1. magnesium oxide (MgO) in Fm-3m, #225, O vacancy defect: DD-RSH-CAM (remark: further charges may be stable) ε(+1/+2) − E<sub>v</sub> 3.93 eV, E<sub>c</sub> − ε(+1/+2) 4.64 eV, ε(0/+1) − E<sub>v</sub> 5.19 eV, E<sub>c</sub> − ε(0/+1) 3.38 eV
2. BaCu2GeS4 in P3121, Cu vacancy: DD-RSH-CAM ε(-1/0) − E<sub>v</sub> 0.87 eV, E<sub>c</sub> − ε(-1/0) 2.19 eV
3. rock-salt ScN in Fm-3m, interstitial Sc: HSE (remark: further charges may be stable) ε(+2/+3) − E<sub>v</sub> 0.91 eV, E<sub>c</sub> − ε(+2/+3) 0.01 eV, ε(+1/+2) − E<sub>v</sub> 0.92 eV, E<sub>c</sub> − ε(+1/+2) 0.00 eV, ε(0/+1) − E<sub>v</sub> 0.92 eV, E<sub>c</sub> − ε(0/+1) 0.00 eV
4. SrZnSn(PO<sub>4</sub>)<sub>2</sub> in P-1, #2, O vacancy defect, Wyckoff 2i, at 0.17 0.49 0.39 in direct coordinates: DD-RSH-CAM (remark: further charges may be stable) ε(0/+2) − E<sub>v</sub> 3.04 eV, E<sub>c</sub> − ε(0/+2) 2.88 eV
5. Hf<sub>3</sub>O<sub>3</sub>N<sub>2</sub> in Cmcm, #63, C substitutional on O, Wyckoff 4c, x = 0, y = 0.75, z = 0.25: HSE (remark: further charges may be stable) ε(+2/+4) − E<sub>v</sub> 1.67 eV, E<sub>c</sub> − ε(+2/+4) 2.91 eV, ε(-2/+2) − E<sub>v</sub> 1.87 eV, E<sub>c</sub> − ε(-2/+2) 2.70 eV
6. barium tin oxide (Ba<sub>2</sub>Sn<sub>3</sub>O<sub>8</sub>) in C2/m, #12, Ba vacancy defect: r²SCAN with HSE06 band edges ε(+2/+3) − E<sub>v</sub> 0.76 eV, E<sub>c</sub> − ε(+2/+3) 3.10 eV, ε(+1/+2) − E<sub>v</sub> 0.79 eV, E<sub>c</sub> − ε(+1/+2) 3.08 eV, ε(-2/-1) − E<sub>v</sub> 1.77 eV, E<sub>c</sub> − ε(-2/-1) 2.09 eV
7. tetragonal rutile SnO<sub>2</sub>, S substitutional on O: r²SCAN with HSE06 band edges (remark: further charges may be stable) ε(0/+1) − E<sub>v</sub> 1.17 eV, E<sub>c</sub> − ε(0/+1) 1.67 eV
8. 4H-SiC, pair made of a Be substitutional on Si and a B substitutional on C: r²SCAN (remark: B_C–Be_Si(+2) can rearrange into a lower defect; B_C–Be_Si(+2) has rearranged away from the named sites; B_C–Be_Si can rearrange into a lower defect) ε(-1/+2) − E<sub>v</sub> 0.20 eV